Calculated properties

Formula; Space group; Functional; Result
BaOSSr; R3m, No. 160; SevenNet-l3i5+D3(BJ) (machine-learned potential); "unit cell volume (hexagonal axes, 12 atoms) 286.7 Å³; volume per atom 23.89 Å³"
Ru2RhNiAl4; P4mm; HISS+SOC; "unit cell volume 101.5 Å³; number of atoms in the cell 8"
Sc4NCl6; Pbam; r2SCAN meta-GGA; "volume of the unit cell (Z = 2) 488.4 Å³; volume per atom 22.20 Å³"
Mo3N4; Pbcn, No. 60; r²SCAN+rVV10; "cell volume 302.1 Å³; number of formula units Z 4"
AsLiRuTi; F-43m, No. 216; DFT (PBEsol); unit cell volume (16 atoms) 212.2 Å³
beryllium bromide; Ibam, No. 72; r²SCAN+rVV10; "cell volume 314.2 Å³; number of atoms in the cell 12; volume per atom 26.18 Å³"
CuGeNaSnTe3; P6_3mc, No. 186; HSEsol; "unit cell volume 377.6 Å³; number of formula units Z 2; volume per atom 26.97 Å³"
α-Sn; Fd-3m; PBEsol+D3(BJ); "volume of the unit cell 268.7 Å³; number of atoms in the cell 8; volume per atom 33.59 Å³"
Cd2KMg2P3; R-3m, No. 166; HSE06 hybrid DFT; "unit cell volume (hexagonal axes) 574.4 Å³; number of atoms in the cell 24"
AgPH2Se2; C2/m; r²SCAN+rVV10; cell volume (Z = 4) 445.4 Å³
calcium hydride iodide; P6_3/mmc, No. 194; DFT (PBE); "cell volume 136.0 Å³; number of formula units Z 2"
Co2Si-type dinickel germanide; -; DFT (PBE); cell volume (12 atoms) 143.7 Å³